{"compound": "CaY2Al6", "space_group": "No. 191", "method": "DFT-r2SCAN", "states at the Fermi level per eV per atom of its element (Ca 3d)": 0.46, "states at the Fermi level per eV per atom of its element (Y 4d)": 0.64, "states at the Fermi level per eV per atom of its element (Al 3p)": 0.23}
{"compound": "ordered Sn0.5Si0.5F3", "space_group": "No. 15", "method": "DFT-r2SCAN", "electrons per atom (filled shells, Sn 5s)": 1.9, "band centre from the valence band top (filled shells, Sn 5s) [eV]": -2.30, "electrons per atom (filled shells, Sn 5p)": 0.7, "band centre from the valence band top (filled shells, Sn 5p) [eV]": -4.03, "electrons per atom (filled shells, Si 3p)": 0.7, "band centre from the valence band top (filled shells, Si 3p) [eV]": -5.75}
{"compound": "Rb5CmO4", "space_group": "No. 59", "method": "r2SCAN+rVV10", "volume [Å³ per atom]": 25}
{"compound": "Ti6FeS2", "space_group": "No. 189", "method": "DFT-r2SCAN", "unscreened plasma energy of free electrons [eV]": 3.01, "least unscreened plasma energy over polarisations [eV]": 2.04, "lowest plasmon [eV]": 11.48, "plasmonic quality −ε1/ε2 at 633 nm": 0.05, "sunlight absorbed by an opaque piece [%]": 41, "daylight through a 10 nm film [%]": 20}
{"compound": "Sc2Se", "space_group": "No. 164", "method": "DFT-r2SCAN", "calculated band gap [eV]": 0.0}
{"compound": "CaCuSb", "space_group": "P63/mmc", "method": "r2SCAN with HSE06 band edges", "p type limit above valence band [eV]": -1.64, "n type limit below conduction band [eV]": 0.44}
{"compound": "BiInIrO6", "space_group": "No. 163", "method": "DFT-r2SCAN", "states at the Fermi level [per eV per atom]": 0.041}
{"compound": "Bi3SbTe2", "space_group": "No. 15", "method": "r2SCAN+rVV10", "nearest neighbours (Bi–Sb) [Å]": 3.10, "nearest neighbours (Bi–Te) [Å]": 3.15}
{"compound": "ZrRu2Si2", "space_group": "No. 139", "method": "DFT-r2SCAN", "field gradient Vzz (Zr) [×10²¹ V/m²]": -9.05, "field gradient's asymmetry (Zr)": 0.00, "quadrupole coupling size (Zr) [MHz]": 38.5, "highest NQR line (Zr) [MHz]": 11.6, "field gradient Vzz (Ru) [×10²¹ V/m²]": 5.66, "field gradient's asymmetry (Ru)": 0.00}
{"compound": "AgInTeSe", "space_group": "No. 24", "method": "r2SCAN+rVV10", "formation energy [eV per atom]": -0.4}
{"compound": "Ba2Ca(BO3)2", "space_group": "No. 12", "system": "beryllium on the boron site", "method": "r2SCAN with HSE06 band edges", "remark": "further charges may be stable", "transition level above valence band (0/-1) [eV]": 1.57, "transition level below conduction band (0/-1) [eV]": 4.33}
{"compound": "Ti4CuZn3", "space_group": "No. 123", "method": "DFT-r2SCAN", "unscreened plasma energy of free electrons [eV]": 4.54, "least unscreened plasma energy over polarisations [eV]": 3.75, "lowest plasmon [eV]": 15.04, "sunlight absorbed by an opaque piece [%]": 43, "daylight through a 10 nm film [%]": 27, "width of hyperbolic range [eV]": 0.00}
{"compound": "Ca4Al6O13(100) (I-43m)/Ba2ZrO4(001) (I4/mmm) heterojunction", "method": "r2SCAN+rVV10 with HSE06 band edges", "valence offset (film less substrate) [eV]": -1.09, "conduction offset (film less substrate) [eV]": -0.10}
{"compound": "Ti2MoS4", "space_group": "No. 12", "method": "DFT-r2SCAN", "nearest neighbours (Ti–S) [Å]": 2.40, "nearest neighbours (Mo–S) [Å]": 2.45}
{"compound": "Ta2Mn3Ru", "space_group": "No. 194", "system": "j: 0.95, double counting: fixed, bands: pbesol, kelvin: 600", "method": "PBEsol+DMFT at 600 K with J = 0.95 eV and a fixed double counting", "magnetic ions' share of the states at the poorer edge of the gap by DMFT, taken as 0 if there is no gap or a wide band sets it [%]": 0.00}
{"compound": "PrPtSb", "space_group": "No. 186", "method": "DFT-r2SCAN", "mean Bader basin volume (Pr) [Å³]": 20.8, "mean Bader basin volume (Pt) [Å³]": 27.1, "mean Bader basin volume (Sb) [Å³]": 26.7}